r²SCAN gives ThCN (C2/m, monoclinic) (remark: without LO-TO splitting) a top optical phonon of 1895 cm-1. r²SCAN+rVV10 predicts that PdPtTe₃ (R3̄m, rhombohedral) has a states at the Fermi level of 0.31 per eV per atom. r²SCAN gives ZrRhIrAl (F4̄3m, cubic) a states at the Fermi level of 0.65 per eV per atom. r²SCAN+U gives LiSrLa₇Co₂O₁₆ (P1, triclinic) an energy above hull of 22 meV/atom and a density of 6.61 g/cm³. r²SCAN gives Sc₆N₅ (C2/m, monoclinic) a density of 4.09 g/cm³, an energy above competing phases of -18 meV/atom, a cohesive energy of 6.37 eV/atom and a states at Fermi level of 0.20 per eV per atom. r²SCAN+rVV10 predicts that YInSe₃ (P3m1, trigonal) (calculated at 600 K) has a frequency below which heat is carried (50%) of 44 cm-1 and a frequency below which heat is carried (90%) of 77 cm-1. r²SCAN gives zircon scandium orthovanadate (calculated at 300 K) a median free path (heat carriers) of 3.2 nm, a median speed (heat carriers) of 3.0 km/s and a median lifetime (heat carriers) of 1.1 ps. MACE-MPA-0 (machine-learned potential) gives TiCo2Ni (P4/mmm) an energy of formation of -0.4 eV/atom.